Simulation summary

## fcc Ag
r2SCAN results
unit cell volume (4 atoms): 69.38 Å³
volume per atom: 17.34 Å³

## FeCu (P4/mmm)
LDA results
unit cell volume (2 atoms): 21.72 Å³

## CsRbTlInTe₂ (Pm)
PET-OMat-S (machine-learned potential) results
unit cell volume: 551.5 Å³
number of formula units Z: 2

## WRu6Ti5 (Cmmm)
PBEsol results
unit cell volume: 341.0 Å³
number of formula units Z: 2

## beta-ThSi₂
PBEsol results
unit cell volume (Z = 1): 59.72 Å³
volume per atom: 19.91 Å³

## Ga₃Al₃Sb₂PAs₃ (Cm)
PBEsol results
unit cell volume: 580.4 Å³
number of atoms in the cell: 24

## MoVB₄ (Immm)
HSE06 results
unit cell volume: 97.69 Å³
number of atoms in the cell: 12

## BaMgSF₂ (P4mm)
PET-MAD-S 1.6 (machine-learned potential) results
unit cell volume: 92.36 Å³
number of atoms in the cell: 5
volume per atom: 18.47 Å³

## Pb₂ClF₅ (I4mm)
HSE06 results
unit cell volume (Z = 2): 394.5 Å³

## Ca₅V₄O₉ (I4/mmm)
r2SCAN results
unit cell volume (36 atoms): 429.5 Å³

## C54 NbSi₂
r2SCAN+rVV10 results
unit cell volume: 350.2 Å³
number of atoms in the cell: 24

## Zr₃Nb₃Ir₂ (R32)
r2SCAN results
unit cell volume (hexagonal axes): 439.3 Å³
number of formula units Z: 3
volume per atom: 18.30 Å³